Simulation summary

Within r2SCAN+rVV10, amorphous Si51B27Ge22 oxide (remark: a learned potential made the glass) is found to have a mass density of 2.529 g/cc, a Young's modulus E of 49.421 GPa, an average coordination number of the cations of 3.728, a bond length (mean) of 1.594 angstrom and an E_form of -2.563 eV atom⁻¹.
La3NiCl3 (space group Pm-3m) was studied in r2SCAN+rVV10, where its ρ equals 4.84 g/cc, its cohesive energy equals 4.80 eV atom⁻¹ and its density of states at the Fermi energy equals 1.145 per eV per atom.
Within r2SCAN+rVV10, MoSi2O7 (space group P4bm) is found to have a ρ of 2.91 g/cc, an energy relative to the most stable decomposition products of 74 meV per atom and a cohesive energy of 6.15 eV atom⁻¹.
Nb2V5Cu3 (space group P-3m1) was studied in DFT-r2SCAN, where its ρ equals 7.44 g/cc, its energy relative to the most stable decomposition products equals 69 meV per atom, its cohesive energy equals 4.76 eV atom⁻¹ and its density of states at the Fermi energy equals 0.79 per eV per atom.
Within DFT-r2SCAN, Ca2TbRuO6 (space group P21/c) is found to have a ρ of 5.65 g/cc and an energy relative to the most stable decomposition products of 14 meV per atom.
Within r2SCAN+rVV10, glassy Si0.93Ti0.07Ox (remark: a learned potential made the glass) is found to have a mass density of 2.231 g/cc, a Young's modulus E of 66.300 GPa, an average coordination number of the cations of 4.030, a bond length (mean) of 1.635 angstrom and an E_form of -2.991 eV atom⁻¹.
Within DFT-r2SCAN, cubic TiBaO3 is found to have a ρ of 6.08 g/cc, an energy relative to the most stable decomposition products of 9 meV per atom and a cohesive energy of 6.43 eV atom⁻¹. Experiment gives it a density of 6.017 g/cm³ (cubic, above 393 K).
Within DFT-r2SCAN, KNO2 (space group P2_1/c) is found to have a ρ of 2.01 g/cc, an energy relative to the most stable decomposition products of 19 meV per atom and a cohesive energy of 3.79 eV atom⁻¹. When KNO2 (phase not stated) is measured, the density is 1.915 g/cm³ (specific gravity).
Al10Fe2Tb (space group Cmcm) was studied in DFT-r2SCAN, where its ρ equals 4.49 g/cc, its energy relative to the most stable decomposition products equals -15 meV per atom and its density of states at the Fermi energy equals 0.28 per eV per atom.
Within DFT-r2SCAN, GeSiO4 (space group I-4) is found to have a ρ of 2.98 g/cc, an energy relative to the most stable decomposition products of 50 meV per atom and a cohesive energy of 5.69 eV atom⁻¹.
Within DFT-r2SCAN, Co4NdB (space group P6/mmm) is found to have a ρ of 8.47 g/cc, an energy relative to the most stable decomposition products of 77 meV per atom and a density of states at the Fermi energy of 0.52 per eV per atom.
Hf2N3 (space group Ia-3) was studied in DFT-r2SCAN, where its ρ equals 10.32 g/cc, its energy relative to the most stable decomposition products equals 233 meV per atom, its cohesive energy equals 6.94 eV atom⁻¹ and its density of states at the Fermi energy equals 0.51 per eV per atom.